Hf₄PdC₃ (R-3m, rhombohedral) by r2SCAN → Fermi-level density of states g(E_F) in the presence of SOC 0.37 per eV per atom
CsTlI₄ (P2₁/c, monoclinic) by r2SCAN → non-SOC r2SCAN band gap 1.40 eV
NaCdZr₂F₁₁ (C2/m, monoclinic) by r2SCAN → energy offset between the first and second valence bands 0.21 eV
CaAgAl6 (P4/mmm) by r2SCAN → absorption cross section per unit volume of a small sphere in water from 400 to 700 nm 8.1 μm²/μm³, absorption cross section per unit volume of a small sphere in water from 700 to 1350 nm 4.2 μm²/μm³
a-Y₀.₉Si₀.₁O₁.₅₅/4H-SiC interface by r²SCAN with hybrid band edges (remark: a learned potential made the glass; this method failed a lab check: barrier for electrons) → conduction band offset (CBO, Y₀.₉Si₀.₁O₁.₅₅ relative to 4H-SiC) 0.667 eV
K₃SnSe₃ (P2₁/c, monoclinic) by r²SCAN+rVV10 → E_form -1.2 eV/atom
NaP (P212121), Se on P's site, site 4a at 0.15 0.18 0.12 by r²SCAN with HSE06 band edges → unpaired electron count at charge +1 0.00, unpaired electron count at charge 0 1, unpaired electron count at charge -1 0.00, unpaired electron count at charge -2 1, unpaired electron count at charge -3 0.00
Cu₂MnInS₄ (I-42m, tetragonal), at 300 K by r2SCAN → frequency below which phonons contribute 50% of κ_L in 100 nm grains 52 1/cm, frequency below which phonons contribute 90% of κ_L in 100 nm grains 106 1/cm
BeZnS2 (P-4m2) by LDA → V/N 16 Å3/atom
cubic SrTiO₃ (Pm-3m, cubic), La substitutional on Ti (La_Ti), in the growth that favours it most by r²SCAN with HSE06 band edges (remark: The perfect crystal gains by a distortion that a defect or a carrier set off in another calculation, so it is probably unstable at 0 K, and these numbers are for the undistorted form) → defect formation energy of the +1 charge state for E_F at the valence band edge 2.89 eV, defect formation energy of the 0 charge state for E_F at the valence band edge 4.04 eV, defect formation energy of the -1 charge state for E_F at the valence band edge 4.74 eV
BaMgSe₂O₆ (R-3, rhombohedral) by PBEsol → static ε_r 14
Y2Pd12Sn7 (P-3) by r2SCAN → ħω_p 2.78 eV, Fermi-surface rms average of v_F 4.24 ×10⁵ m/s, ρλ 28.7 ×10⁻¹⁶ Ω m², minimum plasma energy ħω_p 2.63 eV, Drude plasma energy (maximum over directions) 3.07 eV, ρ × λ (best axis) 26.4 ×10⁻¹⁶ Ω m²
BaBi5 (C2/m) by vdW-DF3-opt2 → V/N 34 Å3/atom
Y₂VO₅ (C2/c, monoclinic) by r²SCAN+U → hole effective mass along [010] 6.6 m_e, hole mass 13° off the bc-plane normal 8.9 m_e, hole effective mass at 13 degrees from the crystallographic c direction 43 m_e
ZnAuF₆ (R-3, rhombohedral) by r2SCAN → E_form -1.6 eV/atom
TiBe₁₂ (I4/mmm, tetragonal) by r²SCAN+D3 → bulk modulus B_0 134 GPa [experimental value: bulk modulus = 123 GPa]